Simulation summary

compound  symmetry  system  theory  remark  result
tetragonal IrMnRh2  #123  -  r2SCAN  -  Mn-site V_zz -0.91 ×10²¹ V/m²; (V_xx − V_yy)/V_zz at the Mn site 0.00; Mn quadrupolar coupling constant C_Q (absolute value) 7.24 MHz; highest-frequency Mn NQR line 2.17 MHz
ZrGeTeSe3  Cmc21  electrons  HSE06 with spin–orbit coupling  -  maximum PF/τ at 300 K 7.9 ×10¹⁰ W/(m K² s); maximum PF/τ at 600 K 20 ×10¹⁰ W/(m K² s); maximum PF/τ at 900 K 30 ×10¹⁰ W/(m K² s)
double perovskite MgO6OsSr2  -  -  r2SCAN  -  Bader partial charge averaged over Sr sites 1.64 e; Bader partial charge averaged over Mg sites 1.77 e; Bader partial charge averaged over Os sites 2.54 e; Bader partial charge averaged over O sites -1.26 e
SrCaAl2Si2  P-3m1  -  r2SCAN  -  Si-site V_zz 0.84 ×10²¹ V/m²; (V_xx − V_yy)/V_zz at the Si site 0.00
orthorhombic CuHfLa2S5  #36  -  r2SCAN  -  formation energy from the elements -2.0 eV/atom
Sr2BiInO6  P21/c  at 300 K  r2SCAN  -  frequency at which the normalised accumulated lattice thermal conductivity reaches 50% 58 cm-1; frequency at which the normalised accumulated lattice thermal conductivity reaches 90% 180 cm-1
CaMgNp2O8  Cmmm  -  r2SCAN  -  m_h* along a 16 m_e; hole mass parallel to the c-axis 39 m_e; hole effective mass along [010] 42 m_e
BaSrCu2  P-6m2  -  r2SCAN+rVV10  metallic, and in good metals electrons carry most of the heat  Pugh ratio (K/G) 2.37; longitudinal sound velocity 2.78 km/s; sound velocity v_T (shear mode) 1.45 km/s; v_m 1.62 km/s; characteristic Debye temperature Θ 151 K; κ_min 0.31 W/m-K
orthorhombic ordered In0.5Al0.5PS4  #16  -  r2SCAN  signs depend on the cell's orientation  nonlinear optical coefficient d14 2.79 pm/V
rhombohedral At3CaNa  #161  -  r2SCAN  -  formation energy from the elements -1.4 eV/atom
monoclinic C9H11Cl3N6Pt  #11  -  r2SCAN+rVV10  -  calculated bandgap 2.7 eV
Hf6CoSi2  P-62m  -  r2SCAN  -  color coordinate L* 77; a* coordinate in CIELAB color space 2; CIELAB b* (+ yellow, − blue) 2; chroma C* 2
tetragonal PbTe3(100) surface  #129  8.9 Å film  PBEsol  -  E_vac − E_F 4.4 eV
tetragonal AgMg4Rh3  #139  -  r2SCAN  -  Mg-site V_zz -0.40 ×10²¹ V/m²; (V_xx − V_yy)/V_zz at the Mg site 0.43; Mg quadrupolar coupling constant C_Q (absolute value) 1.90 MHz; highest-frequency Mg NQR line 0.552 MHz; Ag-site V_zz -1.15 ×10²¹ V/m²; (V_xx − V_yy)/V_zz at the Ag site 0.00
orthorhombic LuO9Ta3  #62  at 600 K  r2SCAN  -  κ_L,a 2.3 W/m-K; phonon thermal conductivity along b 3.3 W/m-K; lattice thermal conductivity along [001] 2.0 W/m-K
amorphous ZrTa (atomic ratio Zr:Ta = 66:34)  -  -  r2SCAN  a learned potential made the glass; some cells are partly ordered; not converged  Seebeck coefficient at 300 K 3.3 μV/K
hexagonal SeV  #194  +1% biaxial strain in the (0001) plane  PBEsol  not the ground state  calculated bandgap 0.0 eV
monoclinic O8P2W  #12  -  r2SCAN+rVV10  -  G-modulus 43.6 GPa; elastic modulus (E) 107 GPa; lateral contraction ratio ν 0.23; mass density 4.65 g/cm^3; bulk modulus (K) 28.4 GPa; Ranganathan–Ostoja-Starzewski anisotropy index 6.3
orthorhombic BiIn2O8Sb  #65  at 300 K  r2SCAN  -  median mean free path of heat carriers 59 nm; median group velocity of heat-carrying phonons 3.1 km/s; τ_median of heat-conducting phonons 18 ps
orthorhombic Se4SnZr  #44  -  rev-vdW-DF2  -  mass density 5.55 g/cm^3; energy above the lowest-energy combination of other phases 38 meV atom⁻¹
hexagonal GaTi2  #194  -  r2SCAN  -  titanium 3d occupation number per atom 2.9; band center ε_3d − E_F of occupied Ti states -1.32 eV; gallium 4s occupation number per atom 1.2; band center ε_4s − E_F of occupied Ga states -6.80 eV; gallium 4p occupation number per atom 2.7; band center ε_4p − E_F of occupied Ga states -2.38 eV
monoclinic CaO3P  #14  -  r2SCAN  without LO-TO splitting  highest phonon wavenumber at q = 0 (without LO–TO splitting) 1124 cm-1
rhombohedral GaNTi6(11-20) surface  #148  3.8 Å film  PET-MAD-S 1.6 (machine-learned potential)  -  specific surface energy 2.2 J m-2
monoclinic Al2Ni4Sc3  #12  -  r2SCAN  -  Al-site V_zz 4.09 ×10²¹ V/m²; (V_xx − V_yy)/V_zz at the Al site 0.16; Al quadrupolar coupling constant C_Q (absolute value) 14.5 MHz; highest-frequency Al NQR line 4.32 MHz
orthorhombic NbRu4Ti3  #47  -  r2SCAN  -  calculated bandgap 0.0 eV
cubic CoFeSnTi(110) surface  #216  6.3 Å film  r2SCAN+rVV10  doubtful  near-Fermi-level density of states (DOS, window half-width ≈ 0.2 eV) 0.706 states/eV per atom; electron spin polarization in an energy window around E_F -23.15 %; maximum local spin moment 2.873 μB
Pr3NiGa10  Pmmm  -  r2SCAN  -  unscreened Drude plasma energy 3.58 eV; lowest principal unscreened plasma frequency 2.12 eV; ħω of the lowest plasmon 14.02 eV; total solar absorptance of an opaque surface 43 %; visible transmittance T_vis at a film thickness of 10 nm 19 %; hyperbolic window width 0.00 eV
MnFe2Si  Fm-3m  Co substituting for Si, 1 in 8  vdW-DF2  -  near-Fermi-level density of states (DOS, window half-width ≈ 0.4 eV) 0.960 states/eV per atom; electron spin polarization in an energy window around E_F 58.40 %; total magnetization of the cell 25.76 μB; maximum local spin moment 2.152 μB
orthorhombic Mo3O12Y2  #32  Zr-on-Y substitution (Zr_Y), site 4c at 0.19 0.5 0.47  r2SCAN with HSE06 band edges  further charges may be stable  ZPL energy for hole capture by the 0 charge state 3.72 eV; Franck-Condon shift d_FC for capture of a hole by a center of charge 0 1.09 eV; mean phonon energy ħω for hole capture at q = 0 84 meV; Huang–Rhys factor (lower bound) for hole capture in the 0 charge state 12.9; classical hole capture barrier (q = 0) 1.58 eV; peak photon energy emitted if hole capture by the 0 charge state is radiative 2.63 eV
amorphous Sb38S62  -  -  r2SCAN+rVV10  a learned potential made the glass  ρ 3.982 g/cm^3; mean coordination 2.55; average distance between bonded atoms 2.494 Å; formation energy per atom -0.182 eV/atom
monoclinic Mn2O12RuSr6  #12  -  r2SCAN+U  -  elastic stiffness constant C44 68.0 GPa; elastic stiffness constant C55 67.6 GPa; elastic stiffness constant C66 41.7 GPa; elastic stiffness constant C15 -0.1 GPa; elastic stiffness constant C25 0.1 GPa; elastic stiffness constant C35 0.2 GPa
rhombohedral BiCaNaO6W(01-15) surface  #146  -  r2SCAN  -  specific surface energy 0.8 J m-2